crystal	space group	case	functional	remark	result
InAsS4	I-4	-	hybrid DFT (HSE06)	-	optical dielectric constant 5.20; index of refraction 2.28; double refraction 0.054; sub-gap reflectivity R 0.152; optical polarizability 21.1 Å³ per formula unit
Hf2Zr2CN	Cmmm	-	DFT (PBEsol)	-	softest optical mode frequency at q = 0 (negative if unstable) 51.47 1/cm; electron-phonon coupling constant λ 0.350; 300 K electron mean free path 6.277 nm
AuCoP	F-43m	-	hybrid DFT (HSE06)	-	calculated VBM–CBM gap 0.0 eV
CS2	Cmce	at 1.5 GPa	HSE06+BSE	-	binding energy of the lowest Q = 0 exciton 1.848 eV; E_opt (first bright exciton) 3.215 eV
Mg2Y	I4/mmm	-	DFT (PBEsol)	-	C13 33.98 GPa; C33 54.31 GPa; C44 41.86 GPa; polycrystalline Poisson's ratio ν (Hill average) 0.249; polycrystalline longitudinal sound velocity 4.913 km s⁻¹; S-wave velocity of the polycrystalline material 2.840 km s⁻¹
Nb6NiC4	Cmcm	-	DFT (r2SCAN)	-	Nb 4d contribution to N(EF) in states per eV per Nb atom 0.57; Ni 3d contribution to N(EF) in states per eV per Ni atom 1.00; C 2p contribution to N(EF) in states per eV per C atom 0.092
La2O3 (0001)/Be (0001) interface	-	-	r2SCAN+rVV10	this method failed a lab check: a work of adhesion's change between two substrates	W_sep 1.28 J/m^2; min(W_sep, 2γ_metal) 1.28 J/m^2; equilibrium contact angle 111 degrees
MgGeSb2	I-42d	Ge on Sb's site, in the growth that favours it most	r2SCAN+rVV10 with HSE06 band edges	-	midgap formation energy 0.61 eV
(001) Hf2TiPd4As4 surface	Pm	outermost layer half a layer of As, subsurface Pd, Pd, As and Ti	DFT (r2SCAN)	-	vacuum work function 4.8 eV
YInSe2	R3m	-	r2SCAN and r2SCAN+rVV10	signs depend on the cell's orientation	r22 -8.70 pm/V; r33 6.52 pm/V; r51 -1.61 pm/V; r13 1.37 pm/V
AgCdInS3	Cm	-	hybrid DFT (HSE06)	-	calculated VBM–CBM gap 1.2 eV
Al2GeSe	I-42d	Se vacancy	r2SCAN with HSE06 band edges	further charges may be stable	zero-phonon line for electron capture in charge state +2 1.07 eV; dFC (electron capture, initial charge state +2) 0.35 eV; average phonon energy for electron capture in charge state +2 15 meV; lower bound to the Huang-Rhys S factor for electron capture at a centre in charge state +2 22.7; classical ΔEb for nonradiative electron capture at charge +2 0.38 eV; luminescence band maximum for radiative capture of an electron by the defect with charge +2 0.73 eV